Within PBEsol, Sn₃GeO₈ (Pmmm) ((010)-plane biaxial strain: +1%, cell clamped out of plane) is found to have a reciprocal of the direction-averaged inverse hole effective mass of 1.566 m₀, a strain energy Es of 3.344 meV/atom and a mean biaxial stress (tension positive) of 5.057 GPa.
Within SOGGA, LiK₂BP₂ (C2/m) is found to have a reciprocal of the direction-averaged inverse hole effective mass of 0.765 m₀.
GaScO₃ (P6₃/mmc) was studied in r2SCAN, where its reciprocal of the direction-averaged inverse hole effective mass equals 0.710 m₀.
Zn₂HgBeTe₄ (P4̄m2) was studied in M11-L, where its reciprocal of the direction-averaged inverse hole effective mass equals 0.351 m₀.
ScCoH6 (R-3m) was studied in WC, where its reciprocal of the direction-averaged inverse hole effective mass equals 0.183 m₀.
C₇H₈N₄Te (P2₁) was studied in HSE06+D3 (remark: doubtful), where its reciprocal of the direction-averaged inverse hole effective mass equals 8.838 m₀.
Within r2SCAN, AgSeO₂F (P2₁/m) (remark: doubtful) is found to have a reciprocal of the direction-averaged inverse hole effective mass of 2.421 m₀.
SnHfSr₂O₆ (C2/m) was studied in PBEsol (remark: doubtful), where its reciprocal of the direction-averaged inverse hole effective mass equals 2.082 m₀.
AgCu₂LiBa₄As₄ (Cm) was studied in TASK, where its reciprocal of the direction-averaged inverse hole effective mass equals 0.456 m₀.
Within r2SCAN, TaLu₂ScO₇ (Cmcm) is found to have a reciprocal of the direction-averaged inverse hole effective mass of 1.735 m₀.
BeMg₃Se₂Te₂ (R3m) was studied in r2SCAN, where its reciprocal of the direction-averaged inverse hole effective mass equals 0.517 m₀.
SrClI (C2/m) (keeping the CaClI lattice) was studied in r²SCAN+rVV10, where its reciprocal of the direction-averaged inverse hole effective mass equals 1.026 m₀.
Mg2Bi2O7 (C2/m) was studied in r2SCAN (remark: doubtful), where its reciprocal of the direction-averaged inverse hole effective mass equals 1.520 m₀.
HgCd₂STe₂ (Cm) was studied in GLLB-SC, where its reciprocal of the direction-averaged inverse hole effective mass equals 0.127 m₀.
Within PBEsol, GaYSc₆N₈ (C2) (remark: doubtful: the gap is so narrow that the bands may be inverted) is found to have a reciprocal of the direction-averaged inverse hole effective mass of 0.336 m₀.
Within BEEF-vdW, CaH₂CdO₂Cl₂ (P3m1) (remark: doubtful) is found to have a reciprocal of the direction-averaged inverse hole effective mass of 1.702 m₀.
Within LDA, PbSn₂SiO₈ (C2/m) is found to have a reciprocal of the direction-averaged inverse hole effective mass of 1.599 m₀.
Hf₂TeSe₆ (P3̄1m) was studied in LDA, where its reciprocal of the direction-averaged inverse hole effective mass equals 0.479 m₀.
Within r2SCAN, Sr₃PBr₃ (Pm3̄m) is found to have a reciprocal of the direction-averaged inverse hole effective mass of 0.450 m₀.
Within GLLB-SC, Sr₂SbBr (I4₁/amd) is found to have a reciprocal of the direction-averaged inverse hole effective mass of 0.593 m₀.
ZrLuSbO₆ (P312) was studied in r²SCAN+D3(BJ) (remark: doubtful), where its reciprocal of the direction-averaged inverse hole effective mass equals 1.641 m₀.
Within PBEsol, Li₂KCsS₂ (P4mm) is found to have a reciprocal of the direction-averaged inverse hole effective mass of 1.047 m₀, an arithmetic mean of the Voigt and Reuss shear moduli of 13.49 GPa, a polycrystalline Young's modulus (Hill) of 33.45 GPa, a C11 of 52.08 GPa and a C12 of 8.91 GPa.
Ba2TiSnO6 (P4/mmm) (+1.8% shear strain between [001] and [110]) was studied in PBEsol+U (remark: doubtful), where its reciprocal of the direction-averaged inverse hole effective mass equals 1.096 m₀.
Within r2SCAN, SiC3O8 (C2) is found to have a reciprocal of the direction-averaged inverse hole effective mass of 1.784 m₀, an arithmetic mean of the Voigt and Reuss shear moduli of 97.02 GPa, a polycrystalline Young's modulus (Hill) of 218.4 GPa, a highest Γ-point phonon frequency of the simulation cell of 1250 1/cm, an energy relative to the composition-weighted average of SiO₂ and CO₂ in their P41212 forms of 33.09 meV/atom and a Poisson's ratio νH in the Hill approximation of 0.126.
CdMgBeSSe₂ (Pmn2₁) (m/n superlattice, m = 2, n = 2) was studied in optPBE-vdW, where its reciprocal of the direction-averaged inverse hole effective mass equals 0.427 m₀.
Within r2SCAN, SnTi₂O₆ (P3̄1m) is found to have a reciprocal of the direction-averaged inverse hole effective mass of 1.366 m₀.
CsGeI₂Br (Pmmm) was studied in PBEsol, where its reciprocal of the direction-averaged inverse hole effective mass equals 0.296 m₀.
Within LDA, TaNaN₂ (I4̄2d) (remark: doubtful) is found to have a reciprocal of the direction-averaged inverse hole effective mass of 1.285 m₀.
Within r2SCAN, ilmenite AgSbO₃ (remark: doubtful) is found to have a reciprocal of the direction-averaged inverse hole effective mass of 1.944 m₀.
Within vdW-DF2, SiGeN₂ (Pmn2₁) is found to have a reciprocal of the direction-averaged inverse hole effective mass of 0.361 m₀, an arithmetic mean of the Voigt and Reuss shear moduli of 65.23 GPa, a polycrystalline Young's modulus (Hill) of 163.6 GPa, a highest Γ-point phonon frequency of the simulation cell of 910.8 1/cm, an energy relative to the composition-weighted average of SiN and GeN in their Pnnm forms of -12.42 meV/atom and a Poisson's ratio νH in the Hill approximation of 0.254.
A sheet of In2TeSe (P-3m1) (2 layers) was studied in TASK, where its reciprocal of the direction-averaged inverse hole effective mass equals 2.682 m₀.
Ga₄In₂NP₄As (P1) was studied in PBEsol (remark: doubtful: the gap is so narrow that the bands may be inverted), where its reciprocal of the direction-averaged inverse hole effective mass equals 0.130 m₀.